- YNi4Ga [P-6m2]: DFT-r2SCAN states at the Fermi level per eV per atom of its element (Y 4d) 0.36, states at the Fermi level per eV per atom of its element (Ni 3d) 0.66, states at the Fermi level per eV per atom of its element (Ga 4s) 0.035, states at the Fermi level per eV per atom of its element (Ga 4p) 0.37
- MnSn2SbS5 [Cmc21]: r²SCAN+rVV10 density 4.48 g/cm³